First-principles data

HSE06, on the structure from r2SCANh gives pabstite (SnBaSi3O9) an electronic permittivity in HSE06 of 2.68.

HSE06, on the structure from r2SCAN gives BaHfB2O6 in R-3c, #167 an electronic permittivity in HSE06 of 3.07.

HSE06, on the structure from r2SCAN gives YScO3 (yttrium scandate) in Pnma, #62 an electronic permittivity in HSE06 of 4.07.